Within LDA, Na3SbS4 (C2) is found to have a magnetization M of 0.00 μB/atom.